Computed values

1. CsCl-type LuZn: r2SCAN total spin moment 0.00 μB per formula unit
2. CsC4 in R-3m: r2SCAN+rVV10 net moment per formula unit 0.00 μB
3. TaMnB2 in Amm2: PBEsol (remark: another spin order may be lower) total spin moment 1.70 μB per formula unit
4. trigonal Cs3Sb2Br9 in P-3m1: HSE06 magnetic moment 0.00 μB per formula unit
5. MgCdGa4S8 in P-4: r2SCANh magnetic moment per formula unit 0.00 μB
6. Na2AlTaO5 in Pnma: r2SCAN magnetic moment per formula unit 0.00 μB
7. CrPbSTe in R3m: PBE (remark: not the ground state) net magnetic moment 2.90 μB per formula unit
8. Li4SbFe3O8 in C2/m: r2SCAN (remark: another spin order may be lower) M_tot 3.94 μB per formula unit
9. Sc4Te3I2 in P-3m1: vdW-DF-cx magnetic moment per formula unit 0.00 μB
10. ThRu2Sn2 in I4/mmm: r2SCAN magnetic moment 0.00 μB/formula unit
11. Zn2Fe3CrO8 in R-3m: r2SCAN+U magnetic moment 12.00 μB/formula unit
12. MnFeTaO6 in P-421m: r2SCAN net moment 0.00 μB/formula unit